Computed values

Task: estimate the DFT (LDA) result for Zr2W3Re [R-3m, no. 166].
Answer: modulus of rigidity 90 GPa and Young's modulus (Y) 240 GPa

Task: estimate the r²SCAN+rVV10 result for LaCuSb2 [P4/nmm].
Answer: Fermi-level DOS including spin-orbit effects 0.36 per eV per atom

Q: What does r²SCAN+rVV10 give for the (20-1) surface of AgHg2InSe4 [Cm]?
A: The γ_surf is 0.31 J/m².

Task: estimate the r²SCAN+rVV10 result for TaI2Br2 [Immm, no. 71].
Answer: Br NQCC (absolute value) 104 MHz and maximum bromine nuclear quadrupole resonance (NQR) frequency 52.5 MHz

Q: What does DFT-r2SCAN give for InSiP3 [Pnma, no. 62] (at 600 K)?
A: The median group speed of heat-carrying modes in the direction of best heat conduction is 3.1 km s⁻¹ and the median heat-carrier lifetime in the most thermally conductive direction is 1.8 ps.

Q: What does DFT-r2SCAN give for CaInAlSe4 [I-4, no. 82]?
A: The average volume per atom is 29.3 Å^3/atom.

Q: What does r²SCAN+U give for Li5MnO4 [P-1]?
A: The mean Mn spin moment together with the spin it induces in its surroundings is 4 μB.

Task: estimate the r²SCAN with HSE06 band edges result for Gd on Cu's site in monoclinic Cu2GeS3 [Cc] (site 4a at 0 0.08 0, in the growth that favours it most) (remark: further charges may be stable).
Answer: defect formation energy ΔHD,q (q = 0, EF = EV) 3.08 eV, defect formation energy ΔHD,q (q = -1, EF = EV) 4.37 eV and defect formation energy ΔHD,q (q = -2, EF = EV) 5.69 eV

Q: What does DFT-r2SCAN give for a neutral vanadium vacancy defect in tetragonal LaVO4 [I4_1/amd, no. 141] (V-rich)?
A: The E_f is 13.47 eV.

Q: What does DFT-r2SCAN give for Sc4Hf3Ge2N10 [P-3m1, no. 164]?
A: The calculated density is 7.49 g/cm^3, the formation energy with respect to competing phases is 46 meV atom⁻¹, the cohesive energy is 6.38 eV/atom and the N(EF) is 0.13 per eV per atom.

Task: estimate the r²SCAN+rVV10 result for BaCaCdSb2 [Cmc2_1, no. 36].
Answer: B0 39 GPa

Task: estimate the DFT-r2SCAN result for La2CuAg3Sn4 [P-4m2, no. 115].
Answer: absorption cross section per particle volume (C_abs/V) for a small sphere immersed in water, 400 to 700 nm 16 μm²/μm³ and absorption cross section per particle volume (C_abs/V) for a small sphere immersed in water, 700 to 1350 nm 6.3 μm²/μm³